Simulation summary

According to r2SCAN meta-GGA, La₃EuHf₄O₁₄ [R3̄m] has a magnetic moment of 0.3 μB/atom.

According to r2SCAN meta-GGA, GdLu2H3O3 [I-4m2] has a magnetic moment of 0.0 μB/atom.

According to r2SCAN meta-GGA, Sr₂RhIr₃As₄ [P4̄m2] has a magnetic moment of 0.0 μB/atom.

According to r2SCAN+rVV10, C14H14CuN8O12 [P-1] has a magnetic moment of 0.0 μB/atom.

At the r2SCAN+rVV10 level, KGaAl₂SnP₄ [R3m] shows a magnetic moment of 0.0 μB/atom.

According to r2SCAN meta-GGA, Li3ScNi2 [P6/mmm] has a magnetic moment of 0.0 μB/atom.

According to r2SCAN meta-GGA, Ga7Ge2 [I4/mmm] has a magnetic moment of 0.0 μB/atom.

According to r2SCAN+rVV10, RbCd₂PuCl₈ [P1̄] has a magnetic moment of 0.4 μB/atom.

According to r2SCAN+rVV10, AsSe₂ [C2] has a magnetic moment of 0.0 μB/atom.

At the GGA-PBEsol level, CoNiRu₆ [Cmmm] (fixed CoNiCu₆ cell) shows a magnetic moment of 0.3 μB/atom.

According to r2SCAN+rVV10, Cu₂Zn₂Ge₃I₁₂ [C2/m] has a magnetic moment of 0.0 μB/atom.

According to DFT-LDA, Fe₄RhGa₅ [P4/mmm] has a magnetic moment of 0.2 μB/atom.

At the r2SCAN+U level, Rb3CoF6 [P-1] shows a magnetic moment of 0.0 μB/atom.

At the HISS level, CuMn₂Se₄ [C2/m] shows a magnetic moment of 1.0 μB/atom.

According to r2SCAN meta-GGA, Gd₅As₂O₁₀I [C2/m] has a magnetic moment of 0.0 μB/atom.

According to r2SCAN+U, Na₂CdUBr₈ [P2/m] has a magnetic moment of 0.2 μB/atom.

At the GGA-PBEsol level, FeAg₃F₇ [Cmmm] (+3.6% shear deformation between [100] and [001]) shows a magnetic moment of 0.4 μB/atom.

At the r2SCAN meta-GGA level, CaTa6O12 [Imm2] shows a magnetic moment of 0.0 μB/atom.

At the r2SCAN+rVV10 level, VAlO₃ [P6₃/mmc] shows a magnetic moment of 0.4 μB/atom.

At the r2SCAN meta-GGA level, double perovskite tricalcium tungstate shows a magnetic moment of 0.0 μB/atom.

According to r2SCAN+rVV10, SiN₂O₇ [P1̄] (remark: the magnetic order is undecided) has a magnetic moment of 0.1 μB/atom.

At the r2SCAN+U+rVV10 level, Fe2PuI8 [C2/m] shows a magnetic moment of 0.0 μB/atom.

According to r2SCAN meta-GGA, Ca₅Zn₂Bi [I4/mcm] has a magnetic moment of 0.2 μB/atom.

At the r2SCAN meta-GGA level, Pt5Zn2Ge [Pbam] shows a magnetic moment of 0.0 μB/atom.